Within DFT (r2SCAN), Ba4Ir3O10 (P21/c) is found to have an rms vibrational amplitude of barium along a single axis at T = 0 K of 0.038 Å, an rms vibrational amplitude of iridium along a single axis at T = 0 K of 0.027 Å and an rms vibrational amplitude of oxygen along a single axis at T = 0 K of 0.059 Å.
Rb₂NaRhCl₆ (P3̄m1) was studied in r²SCAN+rVV10, where its rms vibrational amplitude of rubidium along a single axis at T = 0 K equals 0.059 Å, its rms vibrational amplitude of sodium along a single axis at T = 0 K equals 0.071 Å, its rms vibrational amplitude of rhodium along a single axis at T = 0 K equals 0.040 Å and its rms vibrational amplitude of chlorine along a single axis at T = 0 K equals 0.062 Å.
Within r²SCAN+U, LiVPO₄ (Cmcm) is found to have an rms vibrational amplitude of lithium along a single axis at T = 0 K of 0.087 Å, an rms vibrational amplitude of vanadium along a single axis at T = 0 K of 0.039 Å, an rms vibrational amplitude of phosphorus along a single axis at T = 0 K of 0.038 Å and an rms vibrational amplitude of oxygen along a single axis at T = 0 K of 0.055 Å.
Within r²SCAN+rVV10, K₃GaS₃ (P2₁/c) is found to have an rms vibrational amplitude of potassium along a single axis at T = 0 K of 0.070 Å, an rms vibrational amplitude of gallium along a single axis at T = 0 K of 0.046 Å and an rms vibrational amplitude of sulfur along a single axis at T = 0 K of 0.062 Å.
Within r²SCAN+rVV10, Sr₃Bi₂Te₂S₄ (R3̄m) is found to have an rms vibrational amplitude of strontium along a single axis at T = 0 K of 0.042 Å, an rms vibrational amplitude of bismuth along a single axis at T = 0 K of 0.038 Å, an rms vibrational amplitude of tellurium along a single axis at T = 0 K of 0.040 Å and an rms vibrational amplitude of sulfur along a single axis at T = 0 K of 0.055 Å.
Zr₅Pb₃Se (P6₃/mcm) was studied in DFT (r2SCAN), where its rms vibrational amplitude of zirconium along a single axis at T = 0 K equals 0.038 Å, its rms vibrational amplitude of lead along a single axis at T = 0 K equals 0.031 Å and its rms vibrational amplitude of selenium along a single axis at T = 0 K equals 0.039 Å.
Ca2PI (R-3m) was studied in r²SCAN+rVV10, where its rms vibrational amplitude of calcium along a single axis at T = 0 K equals 0.053 Å, its rms vibrational amplitude of phosphorus along a single axis at T = 0 K equals 0.053 Å and its rms vibrational amplitude of iodine along a single axis at T = 0 K equals 0.045 Å.
BaLaBiNiO₆ (P1) was studied in r²SCAN+U, where its rms vibrational amplitude of barium along a single axis at T = 0 K equals 0.035 Å, its rms vibrational amplitude of lanthanum along a single axis at T = 0 K equals 0.036 Å, its rms vibrational amplitude of bismuth along a single axis at T = 0 K equals 0.026 Å, its rms vibrational amplitude of nickel along a single axis at T = 0 K equals 0.040 Å and its rms vibrational amplitude of oxygen along a single axis at T = 0 K equals 0.061 Å.
anti-PbCl2-type caesium selenide was studied in r²SCAN+rVV10, where its rms vibrational amplitude of cesium along a single axis at T = 0 K equals 0.054 Å and its rms vibrational amplitude of selenium along a single axis at T = 0 K equals 0.056 Å.
CaZnO₂ (Pnma) was studied in DFT (r2SCAN), where its rms vibrational amplitude of calcium along a single axis at T = 0 K equals 0.046 Å, its rms vibrational amplitude of zinc along a single axis at T = 0 K equals 0.043 Å and its rms vibrational amplitude of oxygen along a single axis at T = 0 K equals 0.057 Å.
Within r²SCAN+rVV10, Ba₄PdP₂ (I4̄2d) is found to have an rms vibrational amplitude of barium along a single axis at T = 0 K of 0.043 Å, an rms vibrational amplitude of palladium along a single axis at T = 0 K of 0.052 Å and an rms vibrational amplitude of phosphorus along a single axis at T = 0 K of 0.059 Å.
Cu₃O₂F₂ (P2₁/c) was studied in DFT (r2SCAN), where its rms vibrational amplitude of copper along a single axis at T = 0 K equals 0.043 Å, its rms vibrational amplitude of oxygen along a single axis at T = 0 K equals 0.053 Å and its rms vibrational amplitude of fluorine along a single axis at T = 0 K equals 0.066 Å.